Calculated properties

Crystal; Space group; System; Method; Result; observed
half-Heusler LiMgSb; -; -; HSE06 hybrid DFT; computed least direct gap 2.47 eV; -
KVO3·H2O; Pnma; -; r2SCAN meta-GGA; "electron self-trapping energy 0.98 eV; depth of the self-trapped electron's level 2.17 eV; depth of the level of an electron self-trapped on V 2.17 eV"; -
Nb4Fe3; P6/mmm; -; r2SCAN meta-GGA; "largest atomic moment 2.35 μB; magnetisation 0.59 T; size of the spin polarisation at Fermi level 5 %; lead of parallel spins over the best other order 6 meV per magnetic atom"; -
tetragonal Li2BaBi2; P4/nmm, tetragonal; -; r2SCAN+rVV10, from the optical spectrum; plasma energy of the free electrons 4.40 eV; -
hexagonal Mn2SbTe; P-6m2, hexagonal; -; r2SCAN meta-GGA; "density 6.37 g/cm³; cohesive energy 3.13 eV/atom; states at Fermi level 0.32 per eV per atom"; -
monoclinic CsSbO2; C2/c, monoclinic; -; HSE06 hybrid DFT; formation energy -1.48 eV per atom; -
trigonal InAlPAs; P3m1, trigonal; (0001) in-plane biaxial strain of -0.75%; AM05; "energy relative to the unstrained cell 1.313 meV/atom; mean in-plane stress, positive in tension -1.142 GPa"; -
monoclinic MnCl2; P2/m, monoclinic; -; GGA-PBE; volume 22.9 Å³ per atom; -
tetragonal La2SbO2; I4/mmm, tetragonal; -; r2SCAN meta-GGA; net magnetic moment 0.00 μB per atom; -
orthorhombic Ca2Ga2O5; Ima2, orthorhombic; -; r2SCAN meta-GGA; computed band gap 3.00 eV; -
orthorhombic ScGe; Pnma, orthorhombic; -; GGA-PBE; formation energy -0.82 eV per atom; -
CsAlO2; Fd-3m; -; GGA-PBEsol; static dielectric constant 14.7; -
trigonal La2Se2S; P-3m1, trigonal; -; AM05; computed smallest direct gap 1.757 eV; -
CaAlBO4; Pnma; -; DD-r2SCANH; excess of the least direct gap over the band gap by DD-r2SCANH 0.26 eV; -
K5Ag3F12; P-1; -; r2SCAN meta-GGA; "density 3.68 g/cm³; energy above competing phases -1 meV/atom; cohesive energy 3.36 eV/atom; states at Fermi level 0.18 per eV per atom"; -
monoclinic GeSiN2O; P21, monoclinic; (010) in-plane biaxial strain of -0.75%; GGA-PBEsol; "lowest optical phonon at the zone centre (negative if imaginary) 158.8 cm⁻¹; mean electronic relative permittivity 3.722; long-wavelength refractive index (mean over directions) 1.929"; -
hexagonal Li4Zn5Si3; P-6m2, hexagonal; -; r2SCAN+rVV10; "share of sunlight that a flat surface absorbs 34 %; plasmonic quality −ε1/ε2 at 633 nm 0.00; reflectance at 633 nm 56 %; transmittance of daylight through a film 10 nm thick 25 %; contrast of the reflectance between polarisations at 633 nm 42 points"; -
tetragonal In2AlP2As; I-4m2, tetragonal; -; DFT-LDA; formation energy -0.33 eV per atom; -
hexagonal BaZnGe; P63/mmc, hexagonal; -; r2SCAN meta-GGA; "density 5.48 g/cm³; energy above competing phases -64 meV/atom; states at Fermi level 0.18 per eV per atom"; -
SrSn2; Cmcm; -; r2SCAN+rVV10; "spin polarisation of the current, negative for the minority spin 0.0 %; root-mean-square Fermi velocity 7.96 10⁵ m/s; lowest plasma frequency of any direction 1.65 eV; resistivity times mean free path 15.7 10⁻¹⁶ Ω m²; resistivity times mean free path, along the best axis 9.5 10⁻¹⁶ Ω m²; resistivity times mean free path, along the worst axis 109.4 10⁻¹⁶ Ω m²"; -
Pb3CuO3Br2; C2/m; -; r2SCAN meta-GGA; "density 6.98 g/cm³; energy above competing phases 64 meV/atom; cohesive energy 3.69 eV/atom"; -
MgNiO(OH)F; P3m1; -; r2SCAN+U; net magnetic moment 0.00 μB per atom; -
orthorhombic Cs2PdCl4F; Cmmm, orthorhombic; -; r2SCAN meta-GGA; net magnetic moment 0.00 μB per atom; -
cubic BaF2; -; at a pressure of 2.5 GPa; PBEsol+D3(BJ); computed band gap 7.05 eV; BaF2 (Fm-3m) at ambient pressure: band gap = 10.6 eV